Calculated properties

tetragonal Al2Fe9V (P4/mmm)
functional: r²SCAN
log moment slope with log volume: 0.83
hydrostatic bulk modulus: 161 GPa

orthorhombic Ga2CoBa (Cmcm)
functional: r²SCAN
log moment slope with log volume: 0.86
hydrostatic bulk modulus: 46.1 GPa

cubic GaCo4S8 (F-43m)
functional: r²SCAN
log moment slope with log volume: 0.42
hydrostatic bulk modulus: 85.4 GPa

ZrVGe (P4/nmm)
functional: r²SCAN
log moment slope with log volume: 7.27
hydrostatic bulk modulus: 136 GPa

Zr4Zn (I4/m)
functional: r²SCAN
log moment slope with log volume: 3.29
hydrostatic bulk modulus: 91.2 GPa

monoclinic Ni3CrP4 (Pm)
functional: r²SCAN
log moment slope with log volume: 6.40
hydrostatic bulk modulus: 133 GPa

monoclinic Pt2MnTe6 (C2/m)
functional: r2SCAN+rVV10
log moment slope with log volume: 0.37
hydrostatic bulk modulus: 33.3 GPa

orthorhombic Cu2Sr2O5 (Ima2)
functional: r²SCAN
log moment slope with log volume: 4.72
hydrostatic bulk modulus: 106 GPa

monoclinic Au2CoLa8 (C2/m)
functional: r²SCAN
log moment slope with log volume: 2.86
hydrostatic bulk modulus: 26.1 GPa

cubic CoFeMn2 (F-43m)
functional: r²SCAN
log moment slope with log volume: 0.69
hydrostatic bulk modulus: 122 GPa

trigonal Mn3La2SrO9 (P-3m1)
functional: r2SCAN+U
log moment slope with log volume: 0.36
hydrostatic bulk modulus: 185 GPa

monoclinic PdCoV (C2/m)
functional: r²SCAN
log moment slope with log volume: 1.51
hydrostatic bulk modulus: 203 GPa